Simulation summary

crystal, space group, functional, hyperbolic bandwidth [eV], average interband ε₂ between 800 and 2500 nm
Sc5HfCu6, Cmmm, r2SCAN, 0.00, 29